Simulation summary

Q: What does DFT (r2SCAN) give for Ni₂ZrY (Amm2)?
A: The states at the Fermi level per eV per atom of its element (Y 4d) is 0.75, the states at the Fermi level per eV per atom of its element (Zr 4d) is 1.00 and the states at the Fermi level per eV per atom of its element (Ni 3d) is 0.31.

Task: estimate the DFT (r2SCAN) result for In₂TlMg₃Gd₃ (P6̄2m).
Answer: states at the Fermi level per eV per atom of its element (Gd 5d) 0.21, states at the Fermi level per eV per atom of its element (Gd 4f) 0.013, states at the Fermi level per eV per atom of its element (Tl 6s) 0.003, states at the Fermi level per eV per atom of its element (Tl 6p) 0.089, states at the Fermi level per eV per atom of its element (In 5s) 0.002 and states at the Fermi level per eV per atom of its element (In 5p) 0.11

Task: estimate the DFT (r2SCAN) result for CaLaCuAl7 (P4mm).
Answer: states at the Fermi level per eV per atom of its element (Ca 3d) 0.23, states at the Fermi level per eV per atom of its element (La 5d) 0.38, states at the Fermi level per eV per atom of its element (La 4f) 0.11, states at the Fermi level per eV per atom of its element (Cu 3d) 0.053 and states at the Fermi level per eV per atom of its element (Al 3p) 0.18

Task: estimate the DFT (r2SCAN) result for ZrHfS (C2/m).
Answer: states at the Fermi level per eV per atom of its element (Hf 5d) 0.33, states at the Fermi level per eV per atom of its element (Zr 4d) 0.41 and states at the Fermi level per eV per atom of its element (S 3p) 0.025

Q: What does DFT (r2SCAN) give for Al₃MgY (Cmcm)?
A: The states at the Fermi level per eV per atom of its element (Y 4d) is 0.49 and the states at the Fermi level per eV per atom of its element (Al 3p) is 0.23.

Q: What does r2SCAN+U give for Fe₂Tl₂O₇ (R3̄m)?
A: The states at the Fermi level per eV per atom of its element (Tl 6s) is 0.011, the states at the Fermi level per eV per atom of its element (Tl 6p) is 0.005, the states at the Fermi level per eV per atom of its element (Fe 3d) is 0.15 and the states at the Fermi level per eV per atom of its element (O 2p) is 0.14.

Q: What does DFT (r2SCAN) give for CaCeH5 (I41md)?
A: The states at the Fermi level per eV per atom of its element (Ca 3d) is 0.016, the states at the Fermi level per eV per atom of its element (Ce 5d) is 0.036, the states at the Fermi level per eV per atom of its element (Ce 4f) is 1.01 and the states at the Fermi level per eV per atom of its element (H 1s) is 0.001.

Q: What does DFT (r2SCAN) give for BaCuAl2 (R-3m)?
A: The states at the Fermi level per eV per atom of its element (Ba 5d) is 0.71, the states at the Fermi level per eV per atom of its element (Cu 3d) is 0.076 and the states at the Fermi level per eV per atom of its element (Al 3p) is 0.40.

Q: What does DFT (r2SCAN) give for ScHf3Ir4 (Pmmm)?
A: The states at the Fermi level per eV per atom of its element (Sc 3d) is 0.55, the states at the Fermi level per eV per atom of its element (Hf 5d) is 0.70 and the states at the Fermi level per eV per atom of its element (Ir 5d) is 0.44.

Q: What does DFT (r2SCAN) give for HoMgSn (I4/mmm)?
A: The states at the Fermi level per eV per atom of its element (Ho 5d) is 0.58, the states at the Fermi level per eV per atom of its element (Sn 5s) is 0.010 and the states at the Fermi level per eV per atom of its element (Sn 5p) is 0.22.

Q: What does r2SCAN+rVV10 give for L10 AgSbTe₂?
A: The states at the Fermi level per eV per atom of its element (Ag 4d) is 0.11, the states at the Fermi level per eV per atom of its element (Sb 5s) is 0.029, the states at the Fermi level per eV per atom of its element (Sb 5p) is 0.48, the states at the Fermi level per eV per atom of its element (Te 5s) is 0.029 and the states at the Fermi level per eV per atom of its element (Te 5p) is 0.32.

Q: What does DFT (r2SCAN) give for Ga₃Pd₂NiHf₃ (P6̄)?
A: The states at the Fermi level per eV per atom of its element (Hf 5d) is 0.32, the states at the Fermi level per eV per atom of its element (Ni 3d) is 0.16, the states at the Fermi level per eV per atom of its element (Pd 4d) is 0.078, the states at the Fermi level per eV per atom of its element (Ga 4s) is 0.008 and the states at the Fermi level per eV per atom of its element (Ga 4p) is 0.11.

Q: What does DFT (r2SCAN) give for In₂NiSr₈ (C2/m)?
A: The states at the Fermi level per eV per atom of its element (Sr 4d) is 0.48, the states at the Fermi level per eV per atom of its element (Ni 3d) is 0.084, the states at the Fermi level per eV per atom of its element (In 5s) is 0.020 and the states at the Fermi level per eV per atom of its element (In 5p) is 0.84.

Q: What does r2SCAN+rVV10 give for IrTa₂Te₆ (C2/m)?
A: The states at the Fermi level per eV per atom of its element (Ir 5d) is 0.42, the states at the Fermi level per eV per atom of its element (Ta 5d) is 0.75, the states at the Fermi level per eV per atom of its element (Te 5s) is 0.014 and the states at the Fermi level per eV per atom of its element (Te 5p) is 0.31.

Task: estimate the DFT (r2SCAN) result for RuVTi₂ (P4/mmm).
Answer: states at the Fermi level per eV per atom of its element (Ti 3d) 0.81, states at the Fermi level per eV per atom of its element (V 3d) 0.65 and states at the Fermi level per eV per atom of its element (Ru 4d) 0.21

Task: estimate the DFT (r2SCAN) result for Ga₃RhBa₂ (P6₃/mmc).
Answer: states at the Fermi level per eV per atom of its element (Ba 5d) 0.56, states at the Fermi level per eV per atom of its element (Rh 4d) 0.55, states at the Fermi level per eV per atom of its element (Ga 4s) 0.052 and states at the Fermi level per eV per atom of its element (Ga 4p) 0.54

Q: What does DFT (r2SCAN) give for Y3ScPd2 (Immm)?
A: The states at the Fermi level per eV per atom of its element (Y 4d) is 1.43, the states at the Fermi level per eV per atom of its element (Sc 3d) is 1.22 and the states at the Fermi level per eV per atom of its element (Pd 4d) is 0.15.

Q: What does DFT (r2SCAN) give for Pt₃MnSc₂Si₄ (P4̄m2)?
A: The states at the Fermi level per eV per atom of its element (Sc 3d) is 0.62, the states at the Fermi level per eV per atom of its element (Mn 3d) is 0.31, the states at the Fermi level per eV per atom of its element (Pt 5d) is 0.15 and the states at the Fermi level per eV per atom of its element (Si 3p) is 0.22.

Q: What does DFT (r2SCAN) give for Ir₃Rh₃Sc₂ (Pmmm)?
A: The states at the Fermi level per eV per atom of its element (Sc 3d) is 0.53, the states at the Fermi level per eV per atom of its element (Rh 4d) is 0.81 and the states at the Fermi level per eV per atom of its element (Ir 5d) is 0.97.

Q: What does r2SCAN+rVV10 give for YBi5 (Cmmm)?
A: The states at the Fermi level per eV per atom of its element (Y 4d) is 0.60, the states at the Fermi level per eV per atom of its element (Bi 6s) is 0.033 and the states at the Fermi level per eV per atom of its element (Bi 6p) is 0.58.

Q: What does DFT (r2SCAN) give for LaYSc2S4 (P2/m)?
A: The states at the Fermi level per eV per atom of its element (La 5d) is 0.66, the states at the Fermi level per eV per atom of its element (La 4f) is 0.20, the states at the Fermi level per eV per atom of its element (Y 4d) is 0.73, the states at the Fermi level per eV per atom of its element (Sc 3d) is 0.91 and the states at the Fermi level per eV per atom of its element (S 3p) is 0.068.

Task: estimate the DFT (r2SCAN) result for AlTiSc (P6₃/mmc).
Answer: states at the Fermi level per eV per atom of its element (Sc 3d) 0.31, states at the Fermi level per eV per atom of its element (Ti 3d) 0.79 and states at the Fermi level per eV per atom of its element (Al 3p) 0.090

Q: What does DFT (r2SCAN) give for Au₃FeSc₄ (P4/mmm)?
A: The states at the Fermi level per eV per atom of its element (Sc 3d) is 0.75, the states at the Fermi level per eV per atom of its element (Fe 3d) is 1.71 and the states at the Fermi level per eV per atom of its element (Au 5d) is 0.094.

Task: estimate the DFT (r2SCAN) result for AuAg₅Se₄ (C2/m).
Answer: states at the Fermi level per eV per atom of its element (Ag 4d) 0.053, states at the Fermi level per eV per atom of its element (Au 5d) 0.13 and states at the Fermi level per eV per atom of its element (Se 4p) 0.32